Computed values

r2SCAN+rVV10 gives cubic NaCl(100) on a tetragonal ZnP2(001) substrate a work of separation of 0.244 J/m², a shortest distance across of 2.74 Å and an interface dipole of -0.932 eV. r2SCAN+rVV10 gives rhombohedral NaTmS2(0001) on a TiO2(110) (P42/mnm) substrate a work of separation of 0.532 J/m², a shortest distance across of 2.23 Å and an interface dipole of -2.10 eV. r2SCAN+rVV10 gives Fm-3m CdO(100) on P3221 SiO2(10-11), fit 2 a work of separation of 1.59 J/m², a shortest distance across of 1.64 Å and an interface dipole of -2.29 eV. r2SCAN+rVV10 gives hexagonal LaSeF(0001) on an orthorhombic K2Se3(110) substrate a work of separation of 0.63 J/m², a shortest distance across of 2.74 Å and an interface dipole of -0.26 eV. r2SCAN+rVV10 gives trigonal Te(10-10) on a tetragonal Pb2ZrTiO6(110) [perovskite (100)] substrate a work of separation of 0.44 J/m² and a shortest distance across of 2.81 Å. r2SCAN+rVV10 gives hexagonal TaSi2(0001) on a hexagonal Ru(0001) substrate a work of separation of 5.61 J/m², a shortest distance across of 2.49 Å and a contact potential of -0.995 eV. r2SCAN+rVV10 predicts that I4/mcm CuAl2(110) on P63/mmc AuSn(10-11) has a work of separation of 1.92 J/m², a shortest distance across of 2.48 Å and a contact potential of -0.208 eV. r2SCAN+rVV10 predicts that a Cr(110)/VB(101) (CrB type) stack has a work of separation of 4.55 J/m², a work of adhesion (at most twice the metal's surface energy) of 4.55 J/m² and a spacing of 1.72 Å. r2SCAN+rVV10 gives I4/mmm TiAl3(112) on F-43m SiC(110) (remark: this method failed a lab check: work of separation) a work of separation of 2.94 J/m². r2SCAN+rVV10 predicts that Pt(111) on CaZrO3(001) (orthorhombic perovskite structure) (remark: this method failed a lab check: a work of adhesion's change between two substrates) has a work of separation of 1.40 J/m², a work of adhesion (at most twice the metal's surface energy) of 1.40 J/m² and a contact angle of 110 degrees. r2SCAN+rVV10 predicts that an Al(001)/AlF3(01−12) (rhombohedral trifluoride type) stack (remark: this method failed a lab check: a work of adhesion's change between two substrates) has a work of separation of 0.38 J/m², a work of adhesion (at most twice the metal's surface energy) of 0.38 J/m² and a contact angle of 133 degrees. r2SCAN+rVV10 predicts that hexagonal ZnO(10-10) on an orthorhombic ZnGeN2(100) substrate has a work of separation of 3.17 J/m², a shortest distance across of 1.85 Å and an interface dipole of -0.490 eV. r2SCAN+rVV10 predicts that Ti(0001) on C-ended Ti3AlC(001) (antiperovskite structure) has a work of separation of 4.00 J/m², a work of adhesion (at most twice the metal's surface energy) of 4.00 J/m², a contact angle of 48.4 degrees and a spacing of 1.78 Å. r2SCAN+rVV10 gives F-43m CdSe(110) on I-42d CuInTe2(110) a work of separation of 0.908 J/m², a shortest distance across of 2.40 Å and an interface dipole of 0.149 eV. r2SCAN+rVV10 predicts that fcc Co(110) on a cubic PbSe(110) substrate (remark: this method failed a lab check: work of separation) has a work of separation of 1.81 J/m². r2SCAN+rVV10 predicts that chalcopyrite ZnSnSb2(100) on a monoclinic TaON(11-1) substrate has a work of separation of 0.324 J/m², a shortest distance across of 2.09 Å and an interface dipole of 0.0356 eV. r2SCAN+rVV10 gives monoclinic TaTe2(20-1) on a cubic ZnS(100) substrate (remark: this method failed a lab check: work of separation) a work of separation of 0.323 J/m². r2SCAN+rVV10 gives cubic Si(110) on a cubic GaAs(110) substrate a work of separation of 2.40 J/m², a shortest distance across of 2.39 Å and an interface dipole of 0.273 eV. r2SCAN+rVV10 gives F-43m GaSb(110) on C2/m SrBi2O4(100) a work of separation of 0.37 J/m², a shortest distance across of 1.97 Å and an interface dipole of 2.04 eV. r2SCAN+rVV10 gives Cd(0001) on C(0001) (graphite structure) (remark: this method failed its lab check) a work of separation of 0.45 J/m², a work of adhesion (at most twice the metal's surface energy) of 0.45 J/m² and a contact angle of 92 degrees. r2SCAN+rVV10 predicts that orthorhombic Pb3O4(100) on a monoclinic MgMoO4(010) substrate has a work of separation of 0.433 J/m², a shortest distance across of 2.08 Å and an interface dipole of -0.205 eV. r2SCAN+rVV10 gives cubic YMg(100) on a spinel MgIn2S4(100) substrate (remark: this method failed a lab check: work of separation) a work of separation of 3.54 J/m². r2SCAN+rVV10 predicts that an Au(111)/NaTaO3(001) (orthorhombic perovskite type) stack (remark: this method failed a lab check: a work of adhesion's change between two substrates) has a work of separation of 0.61 J/m², a work of adhesion (at most twice the metal's surface energy) of 0.61 J/m² and a contact angle of 120 degrees. r2SCAN+rVV10 gives cubic Co2MnSi(110) on a cubic CaS(100) substrate (remark: this method failed a lab check: work of separation) a work of separation of 0.909 J/m². r2SCAN+rVV10 gives an Ag(111)/CaF2(111) (fluorite type) stack (remark: this method failed a lab check: a work of adhesion's change between two substrates) a work of separation of 0.400 J/m², a work of adhesion (at most twice the metal's surface energy) of 0.402 J/m² and a contact angle of 132 degrees. r2SCAN+rVV10 gives the Nb2Te6I bilayer (remark: this method failed a lab check: work of separation) a work of separation of 0.309 J/m². r2SCAN+rVV10 predicts that cubic Ag3PO4(110) on a tetragonal SrS2(112) substrate has a work of separation of 1.34 J/m² and a shortest distance across of 2.34 Å. r2SCAN+rVV10 gives fcc Au(111) on a perovskite Ti3AlC(111) substrate a work of separation of 4.22 J/m², a shortest distance across of 2.69 Å and a contact potential of 0.683 eV. r2SCAN+rVV10 predicts that P42/mnm MnF2(100) on P-4m2 AlInP2(112) [zincblende (110)] has a work of separation of 0.67 J/m², a shortest distance across of 1.77 Å and an interface dipole of 0.18 eV. r2SCAN+rVV10 predicts that orthorhombic CrB(010) on a rhombohedral Sb(01-15) substrate, coincidence cell 3 has a work of separation of 2.50 J/m², a shortest distance across of 2.47 Å and a contact potential of 0.0823 eV. r2SCAN+rVV10 gives Pm-3m LaPb3(111) on P63mc CdBr2(0001) [4H polytype] (remark: this method failed a lab check: work of separation) a work of separation of 0.35 J/m². r2SCAN+rVV10 gives L10 MnPt(001) on an orthorhombic AgCuS(010) substrate (remark: this method failed a lab check: work of separation) a work of separation of 2.24 J/m².